Simulation summary

CaRh6Sb4 [No. 187] was studied in DFT (r2SCAN), where its reflectivity (450 nm) equals 47 %, its reflectivity (550 nm) equals 52 %, its reflectivity (633 nm) equals 49 % and its reflectivity (650 nm) equals 49 %.
Within DFT (r2SCAN), IrSbP [P21/c] (at 600 K) is found to have a frequency below which phonons contribute 50% of κL of 73 cm⁻¹ and a frequency below which phonons contribute 90% of κL of 127 cm⁻¹.